{"compound": "InSe2", "space_group": "C2/m, no. 12", "method": "r2SCAN+rVV10", "B_0 [GPa]": 34}
{"compound": "W2MoTe4Se2", "space_group": "P3m1, no. 156", "method": "r2SCAN+rVV10", "DOS effective mass m_d* of the conduction band [m0]": 1.1, "CB effective density of states at 300 K [per cm³]": 3e+19, "gap to the next-higher conduction band [eV]": 0.70, "hole effective mass m_p* [m0]": 0.83, "density-of-states mass m_d* for holes [m0]": 1.5, "VB effective density of states at 300 K [per cm³]": 4.7e+19}
{"compound": "Fe6PdNi5 (010)", "space_group": "Cmmm, no. 65", "system": "10.6 Å thick", "method": "DFT-PBEsol", "computed E_g [eV]": 0.00}
{"compound": "In6AlN7", "space_group": "I4/mmm, no. 139", "method": "PET-OMat-S (machine-learned potential)", "remark": "without LO-TO splitting", "highest optical phonon frequency at Γ [cm^-1]": 700}
{"compound": "rubidium tetracyanoplatinate(II)", "space_group": "Imma, no. 74", "system": "(001) surface plane, top layer 2 N, then a half layer of Rb and 2 C", "method": "DFT-r2SCAN", "specific surface energy [J m-2]": 0.32}
{"compound": "P4/nmm ZrSiSe(001) on R-3m NaHoS2(10-14)", "method": "r2SCAN+rVV10", "shortest interatomic distance across the interface [angstrom]": 3.30, "interface dipole (ID) [eV]": -0.05}
{"compound": "LiAl(IO3)4", "space_group": "P-1, no. 2", "method": "r2SCAN+rVV10", "computed E_g^dir [eV]": 4.13, "computed E_gap with SO coupling [eV]": 3.90}
{"compound": "Ca2TiO4", "space_group": "Fddd", "system": "at 600 K", "method": "DFT-r2SCAN", "phonon frequency below which 50% of the heat is carried [cm^-1]": 81, "phonon frequency below which 90% of the heat is carried [cm^-1]": 266}
{"compound": "W3Al2Si4", "space_group": "C2, no. 5", "method": "DFT-r2SCAN", "distance between the nearest tungsten and silicon atoms [angstrom]": 2.52, "distance between the nearest aluminum and silicon atoms [angstrom]": 2.54, "shortest Si–Si distance [angstrom]": 2.54}
{"compound": "Cs2ThUS6", "space_group": "Fm-3m, no. 225", "method": "r2SCAN+rVV10 shifted to the HSE06 gap", "direct contribution to the absorption coefficient at 589 nm [per μm]": 3.4, "ideal solar conversion efficiency of a 0.5 micron thick PV cell without phonon-assisted absorption [%]": 14.6}
{"compound": "Y2Ge3N4", "space_group": "Pma2, no. 28", "method": "DFT-r2SCAN", "ρ [g/cm³]": 5.56, "E_compound − E_competing phases [meV atom⁻¹]": 168, "cohesive energy (E_coh) [eV per atom]": 5.10}
{"compound": "NaTl2ScF6 (110)", "space_group": "Fm-3m, no. 225", "method": "DFT-r2SCAN", "specific surface energy [J m-2]": 0.36}
{"compound": "HgZn4Te4S", "space_group": "I-4, no. 82", "method": "DFT-PBEsol", "remark": "doubtful", "average ε_∞": 9.717, "n_∞ (orientational average)": 3.117}
{"compound": "CaMg9Ag3", "space_group": "C2/m", "method": "DFT-r2SCAN", "plasma frequency [eV]": 5.08, "rms Fermi velocity ⟨v_F²⟩^(1/2) [×10⁵ m/s]": 6.80, "interconnect figure of merit ρλ [×10⁻¹⁶ Ω m²]": 14.3, "ħω_p,min [eV]": 4.93, "largest principal plasma frequency [eV]": 5.23, "ρλ product along the best axis [×10⁻¹⁶ Ω m²]": 13.5}
{"compound": "Fe2CoPtNi2", "space_group": "P4mm, no. 99", "method": "DFT-PBEsol", "ΔH_f [eV per atom]": -0.01}
{"compound": "CaRhF6", "space_group": "P312, no. 149", "method": "DFT-r2SCAN", "ΔH_f [eV per atom]": -2.67}
{"compound": "strontium iron niobate (010)", "space_group": "P21/c, no. 14", "system": "8.3 Å thick", "method": "DFT-r2SCAN", "remark": "not the ground state", "specific surface energy [J m-2]": 1.25}
{"compound": "CsCl-type iron monosilicide", "method": "PBEsol+DMFT", "largest paramagnetic-state d-shell local moment at long times [μB]": 0.124, "largest instantaneous d-electron local moment [μB]": 1.550, "quasiparticle mass enhancement": 1.293}
{"compound": "BaAu", "space_group": "Fm-3m, no. 225", "method": "DFT-r2SCAN", "ΔH_f [eV per atom]": -0.76}
{"compound": "Am(SO4)2·4H2O", "space_group": "Fddd", "method": "r2SCAN+rVV10", "mean Bader atomic volume of americium [Å^3]": 15.0, "mean Bader atomic volume of hydrogen [Å^3]": 1.6, "mean Bader atomic volume of sulfur [Å^3]": 3.5, "mean Bader atomic volume of oxygen [Å^3]": 15.5}
{"compound": "a-Nb28.57O71.43 (at.%)", "system": "Ag_{Nb} center, avg. over sites", "method": "DFT-HSE06", "remark": "this method failed its lab check; a learned potential made the glass", "ε(3-/4-) − E_v [eV]": 2.24, "E_c − ε(3-/4-) [eV]": 2.07, "ε(0/2-) − E_v [eV]": 1.93, "E_c − ε(0/2-) [eV]": 2.38, "ε(-/3-) − E_v [eV]": 2.07, "E_c − ε(-/3-) [eV]": 2.24}
{"compound": "Ni3Rh3Ga2", "space_group": "Pmmm, no. 47", "method": "DFT-r2SCAN", "electric field gradient V_zz at Ga [×10²¹ V/m²]": -2.80, "η of the EFG at Ga": 0.36, "size of the Ga NMR quadrupolar coupling C_Q [MHz]": 11.6, "highest NQR transition frequency for Ga [MHz]": 5.91}
{"compound": "Y8IrGa2", "space_group": "C2/m, no. 12", "method": "DFT-r2SCAN", "stiffness coefficient c11 [GPa]": 85.2, "stiffness coefficient c12 [GPa]": 37.3, "stiffness coefficient c13 [GPa]": 41.6, "stiffness coefficient c22 [GPa]": 91.3, "stiffness coefficient c23 [GPa]": 49.6, "stiffness coefficient c33 [GPa]": 88.1}
{"compound": "Ruddlesden-Popper Sr3Fe2O6", "system": "under +4.5% shear between [001] and [110]", "method": "MS0", "remark": "not the ground state", "magnetization M [μB per atom]": 0.85}
{"compound": "Zr4AgIn3", "space_group": "I4/mmm, no. 139", "method": "DFT-r2SCAN", "ΔH_f [eV per atom]": -0.33}
{"compound": "Sr2Pd3Ga4Si", "space_group": "P-4m2, no. 115", "method": "DFT-r2SCAN", "density of states at the Fermi level [per eV per atom]": 0.46}
{"compound": "scheelite-type calcium molybdenum oxide", "space_group": "I41/a, no. 88", "system": "Mn_{Mo} center", "method": "r2SCAN with HSE06 band edges", "remark": "further charges may be stable", "zero-phonon line for hole capture in charge state -1 [eV]": 2.57, "d_FC (hole capture, initial charge state -1) [eV]": 0.90, "mean phonon energy of the q → q + 1 hole-capture transition with q = -1 [meV]": 74, "lower bound to the Huang-Rhys S factor for hole capture at a centre in charge state -1": 12.2, "classical barrier ΔE_b for non-radiative hole capture in the -1 charge state [eV]": 0.77, "PL peak position for radiative hole capture by the -1 charge state [eV]": 1.67}
{"compound": "Sc3Zr3RhTe2", "space_group": "P-62m, no. 189", "method": "DFT-r2SCAN", "atomic volume [A^3/atom]": 21.4}
{"compound": "cadmium polonide", "space_group": "F-43m, no. 216", "method": "r2SCAN+rVV10", "lightness in the CIE L*a*b* color space": 68, "CIELAB a* (+ red, − green)": -6, "yellowness (b*)": 4, "C*_ab": 7}
{"compound": "MnTeS2", "space_group": "P2/m, no. 10", "method": "r2SCAN+rVV10", "stiffness coefficient c46 [GPa]": -2.1}
{"compound": "SrCa3Zn8", "space_group": "R3m", "method": "DFT-r2SCAN", "absorption cross section per unit volume of a small sphere in water from 400 to 700 nm [μm²/μm³]": 27, "absorption cross section per unit volume of a small sphere in water from 700 to 1350 nm [μm²/μm³]": 2.8}
{"compound": "RhCu4Al5", "space_group": "P4/m, no. 83", "method": "MACE-MPA-0 (machine-learned potential)", "ΔH_f [eV per atom]": -0.38}